1. Pb2NbSnO6 in P4/mmm: MACE-MPA-0 (machine-learned potential) cell volume V (Z = 1) 140.3 Å³
2. Mg1 O6 Si2 Sn1 in C2/c: SevenNet-l3i5 (machine-learned potential) volume of the unit cell 552.3 Å³, number of formula units Z 4
3. rhombohedral barium carbodiimide: r2SCAN+rVV10 unit cell volume (hexagonal axes, Z = 18) 1407 Å³
4. LiSr3BiO6 in C2/c: r²SCAN unit cell volume 653.0 Å³, number of atoms in the cell 44
5. Cl1 Li4 P1 in I4<sub>1</sub>/amd: r²SCAN cell volume (24 atoms) 412.3 Å³, volume per atom 17.18 Å³
6. Ga2 Li1 Ru1 in Fm-3m: r²SCAN cell volume 216.2 Å³, number of formula units Z 4
7. Mg1 Te2 Zn1 in P-4m2: LDA unit cell volume 118.2 Å³, number of formula units Z 1
8. N2 Na1 Ta1 in R-3m: GGA-PBEsol cell volume V (hexagonal axes) 141.9 Å³, number of atoms in the cell 12
9. Cr2 Cu1 Pd9 in P4/mmm: r²SCAN unit cell volume 174.6 Å³, number of formula units Z 1
10. CsOsF<sub>6</sub> (caesium hexafluoroosmate(V)) in R-3m: AM05 unit-cell volume (hexagonal axes) 452.0 Å³, number of formula units Z 3
11. Hf1 Li1 Pb1 Rh1 in F-43m: r²SCAN unit-cell volume (16 atoms) 273.7 Å³, volume per atom 17.10 Å³
12. Ta1 W2 in I4/mmm: EAM (force field) unit cell volume 98.65 Å³, number of atoms in the cell 6
13. gamma-manganese(IV) oxide in C2/m: GGA-PBE cell volume 177.7 Å³, number of formula units Z 6, volume per atom 9.870 Å³
14. Cr1 Cu1 Ga2 Ir2 Ti2 in P-4m2: SevenNet-l3i5 (machine-learned potential) unit cell volume (8 atoms) 112.3 Å³
15. LiGa4As3Te2 in I-4m2: r2SCAN+rVV10 volume of the conventional unit cell (Z = 2) 498.8 Å³
16. Ga4 S1 Se7 Tl4 in P3m1: PBE+D3(BJ) unit-cell volume 434.9 Å³, number of formula units Z 1